DFT results

[PBEsol] full-Heusler Sr2AuBi: frequency of the lowest Γ-point optical mode (negative values denote imaginary frequencies) = 36.42 1/cm, coefficient of linear expansion at 300 K averaged over the three principal axes = 21.30 ppm/°C, overall Grueneisen parameter (T = 300 K) = 1.916, CP(T = 300 K) = 102.04 J/(mol K), S(298.15 K) = 213.40 J/(mol K)
[PBEsol+DMFT] zinc-blende cobalt mononitride (CoN): electronic specific heat coefficient = 5.152 mJ/(mol K²)
[r2SCAN] LaCuZn3 (space group P6_3/mmc, hexagonal): ΔE_hull = 85 meV/atom, crystal binding energy relative to isolated atoms = 2.70 eV atom⁻¹, total DOS at the Fermi energy = 0.47 per eV per atom, bare electronic specific heat coefficient γ = 5.60 mJ/(mol K²), theoretical density = 7.10 g/cm3
[r2SCAN+U] Mg14NiCrO16 (space group P4/mmm): ΔE_hull = 61 meV/atom, total DOS at the Fermi energy = 0.03 per eV per atom, bare electronic specific heat coefficient γ = 2.2 mJ/(mol K²), theoretical density = 3.92 g/cm3
[PBEsol+DMFT] Pb3NiN2O (space group P4/mmm, tetragonal): electronic specific heat coefficient = 8.904 mJ/(mol K²)
[r2SCAN] Ba2FeIr3O12 (space group R-3m, rhombohedral): ΔE_hull = 37 meV/atom, crystal binding energy relative to isolated atoms = 5.04 eV atom⁻¹, total DOS at the Fermi energy = 0.23 per eV per atom, bare electronic specific heat coefficient γ = 9.7 mJ/(mol K²), theoretical density = 7.58 g/cm3, heat of formation with spin-orbit effects included = -1.489 eV atom⁻¹
[r2SCAN+rVV10] TlHgAsS3 (space group Cmce, orthorhombic): Cv (T = 50 K) = 65.4 J/(mol K), Cv (T = 100 K) = 99.6 J/(mol K), Cv (T = 200 K) = 130.2 J/(mol K), Cv (T = 298 K) = 139.8 J/(mol K), Cv (T = 600 K) = 147.0 J/(mol K), Cv (T = 1000 K) = 148.8 J/(mol K)
[PBEsol+DMFT] YNbAsO(100) slab (space group P4/nmm, tetragonal), 5.9 Å film: electronic specific heat coefficient = 14.272 mJ/(mol K²)
[r2SCAN] ScMgNiPd (space group F-43m, cubic): ΔE_hull = 62 meV/atom, crystal binding energy relative to isolated atoms = 4.17 eV atom⁻¹, total DOS at the Fermi energy = 0.65 per eV per atom, bare electronic specific heat coefficient γ = 6.12 mJ/(mol K²), theoretical density = 6.15 g/cm3
[PBEsol+DMFT] Co4ZnSi3 (space group R3, rhombohedral): electronic specific heat coefficient = 27.928 mJ/(mol K²)
[r2SCAN] BaSrCuSi3 (space group Fmmm, orthorhombic): ΔE_hull = 18 meV/atom, crystal binding energy relative to isolated atoms = 4.13 eV atom⁻¹, total DOS at the Fermi energy = 0.15 per eV per atom, bare electronic specific heat coefficient γ = 2.10 mJ/(mol K²), theoretical density = 4.30 g/cm3
[r2SCAN] Y3ZnGe3 (space group C2/m, monoclinic): ΔE_hull = 52 meV/atom, crystal binding energy relative to isolated atoms = 4.48 eV atom⁻¹, total DOS at the Fermi energy = 0.43 per eV per atom, bare electronic specific heat coefficient γ = 7.07 mJ/(mol K²), theoretical density = 6.08 g/cm3
[PBEsol+DMFT] Ti5MoSi2 (space group P-4m2, tetragonal): electronic specific heat coefficient = 28.312 mJ/(mol K²)
[r2SCAN+rVV10] SrCaPtAl (space group R3m, rhombohedral): ΔE_hull = 76 meV/atom, crystal binding energy relative to isolated atoms = 4.18 eV atom⁻¹, total DOS at the Fermi energy = 0.72 per eV per atom, bare electronic specific heat coefficient γ = 6.80 mJ/(mol K²), theoretical density = 4.65 g/cm3, heat of formation with spin-orbit effects included = -0.667 eV atom⁻¹
[r2SCAN] Dy6Co2Ga (space group Immm): ΔE_hull = 12 meV/atom, total DOS at the Fermi energy = 0.58 per eV per atom, bare electronic specific heat coefficient γ = 12.24 mJ/(mol K²), theoretical density = 8.97 g/cm3, net moment of the non-4f electrons = 0.00 μB per formula unit
[r2SCAN+rVV10] amorphous Ga2O3 (remark: a learned potential made the glass): vibrational entropy at 300 K = 2.27 k_B per atom, zero point energy EZP = 71.5 meV/atom
[r2SCAN] ZrCo2Zn20 (space group Fd-3m): ΔE_hull = 0.0 meV/atom, crystal binding energy relative to isolated atoms = 2.10 eV atom⁻¹, total DOS at the Fermi energy = 0.27 per eV per atom, bare electronic specific heat coefficient γ = 14.5 mJ/(mol K²), theoretical density = 7.84 g/cm3 [measured: Sommerfeld coefficient 24.8 mJ/(mol K²) (CeCr2Al20 type, single crystal, adiabatic heat-pulse calorimetry)]
[PBEsol+DMFT] HfNbCN (space group P4/mmm): electronic specific heat coefficient = 3.784 mJ/(mol K²)
[r2SCAN] Tm2OS2 (space group P2_1/c, monoclinic): vibrational contribution to the entropy at 50 K = 14.0 J/(mol K), vibrational contribution to the entropy at 100 K = 44.5 J/(mol K), vibrational contribution to the entropy at 200 K = 100.0 J/(mol K), vibrational contribution to the entropy at 298 K = 141.5 J/(mol K), vibrational contribution to the entropy at 600 K = 223.0 J/(mol K), vibrational contribution to the entropy at 1000 K = 285.0 J/(mol K)
[PBEsol+DMFT] TiMoSSe3 (space group P3m1), +1.6% biaxial strain in the (0001) plane: electronic specific heat coefficient = 3.690 mJ/(mol K²)
[r2SCAN] ScCo6Ga6 (space group Immm): ΔE_hull = 0.0 meV/atom, crystal binding energy relative to isolated atoms = 4.10 eV atom⁻¹, total DOS at the Fermi energy = 0.50 per eV per atom, bare electronic specific heat coefficient γ = 15.2 mJ/(mol K²), theoretical density = 7.81 g/cm3
[r2SCAN+rVV10] Ta2NbMoS8 (space group Pmm2): ΔE_hull = 9 meV/atom, crystal binding energy relative to isolated atoms = 5.66 eV atom⁻¹, total DOS at the Fermi energy = 0.22 per eV per atom, bare electronic specific heat coefficient γ = 6.2 mJ/(mol K²), theoretical density = 5.77 g/cm3, heat of formation with spin-orbit effects included = -1.148 eV atom⁻¹
[r2SCAN] CaLaPd6 (space group P-6m2, hexagonal): ΔE_hull = 63 meV/atom, crystal binding energy relative to isolated atoms = 4.47 eV atom⁻¹, total DOS at the Fermi energy = 0.35 per eV per atom, bare electronic specific heat coefficient γ = 6.48 mJ/(mol K²), theoretical density = 9.40 g/cm3
[PBEsol+DMFT] Rh2Pt7 (space group P-31m, trigonal): electronic specific heat coefficient = 46.071 mJ/(mol K²)
[r2SCAN+rVV10] SrAgBi (space group P63/mmc): ΔE_hull = 0.0 meV/atom, crystal binding energy relative to isolated atoms = 3.27 eV atom⁻¹, total DOS at the Fermi energy = 0.01 per eV per atom, bare electronic specific heat coefficient γ = 0.06 mJ/(mol K²), theoretical density = 7.58 g/cm3, heat of formation with spin-orbit effects included = -0.693 eV atom⁻¹
[r2SCAN] Ti8CN7 (space group Fm-3m): Cp(300 K) = 304 J/(mol K), heat capacity per unit mass at 300 K = 0.616 J/(g K), electronic heat capacity = 5 J/(mol K)
[PBEsol+DMFT] MnFe2B4 (space group Immm, orthorhombic): electronic specific heat coefficient = 64.022 mJ/(mol K²)
[r2SCAN] Ag4InGa3 (space group Imm2): ΔE_hull = 120 meV/atom, crystal binding energy relative to isolated atoms = 2.71 eV atom⁻¹, total DOS at the Fermi energy = 0.33 per eV per atom, bare electronic specific heat coefficient γ = 6.24 mJ/(mol K²), theoretical density = 8.40 g/cm3
[r2SCAN] Fe2Ni (space group Cmcm): ΔE_hull = 37 meV/atom, crystal binding energy relative to isolated atoms = 4.70 eV atom⁻¹, total DOS at the Fermi energy = 0.41 per eV per atom, bare electronic specific heat coefficient γ = 2.88 mJ/(mol K²), theoretical density = 8.15 g/cm3
[PBEsol+DMFT] D019 Fe3Ga (space group P6_3/mmc, hexagonal), -1% biaxial strain in the (0001) plane: electronic specific heat coefficient = 76.96 mJ/(mol K²)
[r2SCAN] Y2Zn5Ga (space group Cmcm, orthorhombic): ΔE_hull = 9 meV/atom, crystal binding energy relative to isolated atoms = 2.78 eV atom⁻¹, total DOS at the Fermi energy = 0.45 per eV per atom, bare electronic specific heat coefficient γ = 8.56 mJ/(mol K²), theoretical density = 6.45 g/cm3
[r2SCAN] LiBaMnH6 (space group P-6m2): ΔE_hull = 59 meV/atom, crystal binding energy relative to isolated atoms = 2.65 eV atom⁻¹, total DOS at the Fermi energy = 0.16 per eV per atom, bare electronic specific heat coefficient γ = 3.42 mJ/(mol K²), theoretical density = 3.39 g/cm3